| formula | space group | method | remark | result |
|---|---|---|---|---|
| Zr$_{2}$Ti$_{3}$MoCu$_{2}$ | P4mm | r2SCAN+rVV10 | - | ρ 6.81 g/cc; E$_{coh}$ per atom 5.21 eV atom⁻¹; DOS at E$_{F}$ 0.93 per eV per atom |
| YCdGe | P6$_{3}$/mmc | DFT-PBE | - | ΔH$_{f}$ -0.46 eV atom⁻¹ |
| FeTe | Fm$\bar{3}$m | CHGNet 0.3.0 (machine-learned potential) | not the ground state; without LO-TO splitting | highest-frequency Γ mode without LO–TO splitting 84 cm-1 |
| KSbO2 | C2/c | DFT-HSE06 | - | magnetization M 0.00 Bohr magnetons per atom |